Simulation summary

Ni2CeMgP2 in P-3m1, #164 was studied in PET-OMat-S (machine-learned potential), where its volume of the unit cell (6 atoms) equals 93.78 Å³ and its volume per atom equals 15.63 Å³. Cd3Pr2Sb4 in Cmcm, #63 was studied in r2SCAN+rVV10, where its volume of the unit cell (36 atoms) equals 955.8 Å³. BeYb2Si2O7 in P-42_1m, #113 was studied in r2SCAN meta-GGA, where its volume of the unit cell equals 277.2 Å³ and its number of atoms in the cell equals 24. Within DFT (PBEsol), PbFe2Ba3O9 in P-3m1, #164 (remark: not the ground state) is found to have a volume of the unit cell of 196.1 Å³ and a number of formula units Z of 1.